Simulation summary

Within DFT (r2SCAN), Al₃MnZn₂S₈ [R3̄m] is found to have a lattice vibrational free energy at 50 K of 45 meV per atom, a lattice vibrational free energy at 100 K of 44 meV per atom, a lattice vibrational free energy at 200 K of 32 meV per atom, a lattice vibrational free energy at 298 K of 11 meV per atom, a lattice vibrational free energy at 600 K of -95 meV per atom and a lattice vibrational free energy at 1000 K of -293 meV per atom.

Within DFT (r2SCAN), BiAgCa₄ [C2/c] is found to have a mean Ca Bader volume of 21.0 Å^3, a mean Ag Bader volume of 53.7 Å^3 and a mean Bi Bader volume of 65.5 Å^3.

Within DFT (r2SCAN), the (10-10) surface of hcp Ni [P63/mmc] (ending in Ni over Ni) is found to have a local magnetic moment of the topmost Ni atoms of 0.93 Bohr magnetons.

Ru2ZrSi [Fm-3m] was studied in r2SCAN shifted to the HSE06 gap, where its linear absorption coefficient (direct transitions, 589 nm) equals 35 per μm and its ideal solar cell efficiency for a 0.5 μm thick absorber with direct absorption only equals 28.0 %.